Computed values

[DFT-LDA] Mg3Hg3Se5Te (space group P3m1): unit-cell volume (12 atoms) = 340.5 Å³
[r²SCAN] IrO2 (space group Pa-3): cell volume V (12 atoms) = 116.5 Å³, volume per atom = 9.710 Å³
[r²SCAN+rVV10] ZnAlSbTe (space group R3m): volume of the conventional unit cell (hexagonal axes, 24 atoms) = 688.8 Å³
[r²SCAN] Ag5Au3S4 (space group R-3m): unit cell volume (hexagonal axes) = 1466 Å³, number of atoms in the cell = 72, volume per atom = 20.36 Å³
[r²SCAN+rVV10] ScVGe (space group I4/mmm): volume of the conventional unit cell = 210.6 Å³, number of atoms in the cell = 12
[GGA-PBEsol] Zr6VCrMn8 (space group I4/mmm) (remark: doubtful): unit cell volume (32 atoms) = 462.8 Å³
[MACE-MPA-0+D3(BJ) (machine-learned potential)] Pb2SnTiO6 (space group P4/mmm): unit-cell volume = 130.0 Å³, number of formula units Z = 1
[r²SCAN] Fe7Co8Sn (space group Pm-3m): cell volume = 191.0 Å³, number of atoms in the cell = 16